Zn₄P₆N₁₂S (space group I4̄3m), missing N atom (V(N)), host decomposition products as atomic reservoirs / r²SCAN with HSE06 band edges (remark: further charges may be stable) / defect formation enthalpy with the Fermi energy at midgap 2.96 eV
BaP₁₀ (space group Cmc2₁), Ge at the P position (Ge(P)), Wyckoff position 4a at (0, 0.41, 0.22), chemical potentials most favourable to the defect / r²SCAN with HSE06 band edges / defect formation enthalpy with the Fermi energy at midgap 0.82 eV
tungsten sulfoselenide (space group P6̄m2), Nb at the W position (Nb(W)), Wyckoff position 1a at (0, 0, 0), chemical potentials most favourable to the defect / r²SCAN+rVV10 with HSE06 band edges (remark: further charges may be stable) / defect formation enthalpy with the Fermi energy at midgap -0.34 eV
ordered Cd₀.₂₅Zn₀.₇₅Se (space group Amm2), Se antisite on the Zn site (Se(Zn)), 4e site at (0.5, 0.25, 0.25), most favorable growth conditions for the defect / r²SCAN+rVV10 with HSE06 band edges (remark: further charges may be stable) / defect formation enthalpy with the Fermi energy at midgap 1.49 eV
Ba₂MgBi₂ (space group Cmc2₁), missing Ba atom (V(Ba)), Wyckoff position 4a at (0, 0.03, 0), chemical potentials most favourable to the defect / r²SCAN+rVV10 with HSE06 band edges (remark: further charges may be stable) / defect formation enthalpy with the Fermi energy at midgap 1.68 eV
antifluorite magnesium stannide (space group Fm3̄m), Sn interstitial (Snᵢ), at the defect's most favorable μ limit / r²SCAN with HSE06 band edges (remark: further charges may be stable) / defect formation enthalpy with the Fermi energy at midgap 1.77 eV
ordered Sn₀.₇₅Ge₀.₂₅O₂ (space group Immm), missing Ge atom (V(Ge)), at the defect's most favorable μ limit / r²SCAN with HSE06 band edges (remark: further charges may be stable) / defect formation enthalpy with the Fermi energy at midgap 8.61 eV
TmMoO4F (space group C2/m), F vacancy, in the growth that favours it most / r²SCAN with HSE06 band edges (remark: further charges may be stable) / defect formation enthalpy with the Fermi energy at midgap -0.86 eV
GaTeCl (space group Pnnm), F at the Te position (F(Te)), at the defect's most favorable μ limit / r²SCAN+rVV10 with HSE06 band edges (remark: further charges may be stable) / defect formation enthalpy with the Fermi energy at midgap 1.75 eV
CuAl₃As₂Se₂ (space group P4̄m2), missing As atom (V(As)), at the defect's most favorable μ limit / r²SCAN with HSE06 band edges (remark: further charges may be stable) / defect formation enthalpy with the Fermi energy at midgap 3.98 eV
Cs3IO5 (space group Cmcm), O vacancy, site 8g at 0.19 0.75 0.25, in equilibrium with the phases into which the crystal would decompose / r²SCAN with HSE06 band edges (remark: further charges may be stable) / defect formation enthalpy with the Fermi energy at midgap 0.40 eV
half-Heusler ZrRhSb, missing Sb atom (V(Sb)), at the defect's most favorable μ limit / r²SCAN with HSE06 band edges / defect formation enthalpy with the Fermi energy at midgap 3.87 eV
Sr₃P₆O₆N₈ (space group P3̄), Li at the Sr position (Li(Sr)), Wyckoff position 2d (1/3, 2/3, 0.12), in equilibrium with the host's decomposition products / r²SCAN with HSE06 band edges (remark: further charges may be stable) / defect formation enthalpy with the Fermi energy at midgap 0.99 eV
Cd₃TeS₂ (space group Fdd2), F at the S position (F(S)), Wyckoff position 8a at (0, 0, 0.64), chemical potentials most favourable to the defect / r²SCAN+rVV10 with HSE06 band edges / defect formation enthalpy with the Fermi energy at midgap 0.59 eV
Rb₂TbScTe₄ (space group P2/m), Zr at the Sc position (Zr(Sc)), at the defect's most favorable μ limit / r²SCAN+rVV10 with HSE06 band edges / defect formation enthalpy with the Fermi energy at midgap 0.03 eV
GaAl₂As₃ (space group Cc), Si at the Al position (Si(Al)), Wyckoff position 4a at (0.0, 0.25, 0.5), chemical potentials most favourable to the defect / r²SCAN with HSE06 band edges (remark: further charges may be stable) / defect formation enthalpy with the Fermi energy at midgap 0.42 eV
C₁₅H₁₅NO₈ (space group P1̄), missing N atom (V(N)), host decomposition products as atomic reservoirs / r²SCAN+rVV10 with HSE06 band edges / defect formation enthalpy with the Fermi energy at midgap 0.63 eV
YInF₆ (space group Fm3̄m), Sn at the In position (Sn(In)), at the defect's most favorable μ limit / r²SCAN with HSE06 band edges / defect formation enthalpy with the Fermi energy at midgap -0.87 eV
FeSi2 (space group Cmce), C on Si's site, site 16g at 0.13 0.04 0.73, in the growth that favours it most / r²SCAN with HSE06 band edges / defect formation enthalpy with the Fermi energy at midgap 3.34 eV
Y4Ga2O9 (space group P21/c), Y vacancy, site 4e at 0.41 0.63 0.06, in the growth that favours it most / r²SCAN with HSE06 band edges (remark: further charges may be stable) / defect formation enthalpy with the Fermi energy at midgap 2.48 eV
Ga₂GeSe (space group I4̄2d), Pr at the Ga position (Pr(Ga)), at the defect's most favorable μ limit / r²SCAN with HSE06 band edges / defect formation enthalpy with the Fermi energy at midgap 2.87 eV
Bi2Pt2O7 (space group Fd-3m), Bi vacancy, in equilibrium with the phases into which the crystal would decompose / r²SCAN with HSE06 band edges / defect formation enthalpy with the Fermi energy at midgap 0.84 eV
Mg₂HgSe₃ (space group Cc), Li at the Mg position (Li(Mg)), Wyckoff position 4a at (0.0, 0.25, 0.5), chemical potentials most favourable to the defect / r²SCAN+rVV10 with HSE06 band edges / defect formation enthalpy with the Fermi energy at midgap 0.37 eV
zinc blende ZnO, Li at the Zn position (Li(Zn)), at the defect's most favorable μ limit / r²SCAN with HSE06 band edges (remark: further charges may be stable) / defect formation enthalpy with the Fermi energy at midgap 0.86 eV
silver indium tungstate (space group P2/c), Ag antisite on the In site (Ag(In)), at the defect's most favorable μ limit / r²SCAN with HSE06 band edges (remark: further charges may be stable) / defect formation enthalpy with the Fermi energy at midgap 0.87 eV
AgCu₂TaSe₄ (space group P4̄2m), Ta antisite on the Cu site (Ta(Cu)), at the defect's most favorable μ limit / r²SCAN+rVV10 with HSE06 band edges / defect formation enthalpy with the Fermi energy at midgap 3.42 eV
chalcopyrite magnesium silicon arsenide (space group I4̄2d), As antisite on the Si site (As(Si)), at the defect's most favorable μ limit / r²SCAN with HSE06 band edges / defect formation enthalpy with the Fermi energy at midgap 1.01 eV
β-gallium(II) telluride, missing Te atom (V(Te)), at the defect's most favorable μ limit / r²SCAN+rVV10 with HSE06 band edges / defect formation enthalpy with the Fermi energy at midgap 1.97 eV
SrHg2O2Cl2 (space group P21/c), Pr on Hg's site, site 4e at 0.4 0.67 0.37, in equilibrium with the phases into which the crystal would decompose / r²SCAN with HSE06 band edges (remark: further charges may be stable) / defect formation enthalpy with the Fermi energy at midgap 0.16 eV
post-aragonite barium carbonate, Cl at the O position (Cl(O)), 4e site at (0.25, 0.55, 0.63), most favorable growth conditions for the defect / r²SCAN with HSE06 band edges (remark: further charges may be stable) / defect formation enthalpy with the Fermi energy at midgap 3.58 eV
LiPrO₂ (space group P2₁/c), Cl at the O position (Cl(O)), 4e site at (0.07, 0.63, 0.8), most favorable growth conditions for the defect / r²SCAN with HSE06 band edges (remark: further charges may be stable) / defect formation enthalpy with the Fermi energy at midgap 0.03 eV
aluminium selenide (space group Cc), Se interstitial (Seᵢ), at the defect's most favorable μ limit / r²SCAN with HSE06 band edges (remark: further charges may be stable) / defect formation enthalpy with the Fermi energy at midgap 1.30 eV